DFT results

monoclinic RbSnSe2F (P21/m, No. 11) / evGW0@r²SCAN / theoretical band gap Eg 2.40 eV
GaxB1−xP (x = 0.933) (P63mc, No. 186), randomly substituted solid solution / HSE06 / theoretical band gap Eg 2.12 eV